r²SCAN run on CuAu2TaSe4 (space group No. 111) finished: ion-clamped dielectric constant (r²SCAN) = 7.33
PBEsol+DMFT at 600 K, paramagnetic run on MgMnVTe3 (space group No. 59), double counting: following, kelvin: 600 finished: band gap of the paramagnetic state from DMFT = 0.0 eV, maximum persistent local magnetic moment along one axis in the paramagnetic state (DMFT) = 4.8 Bohr magnetons, max. local √⟨m_z²⟩ (DMFT) = 4.78 Bohr magnetons